DFT results

Within r2SCAN with spin–orbit coupling, holes in CuAu-ordered InGaP2 (space group P-4m2) is found to have a largest ratio of power factor to scattering time at 300 K of 11 ×10¹⁰ W/(m K² s), a largest ratio of power factor to scattering time at 600 K of 38 ×10¹⁰ W/(m K² s) and a largest ratio of power factor to scattering time at 900 K of 73 ×10¹⁰ W/(m K² s).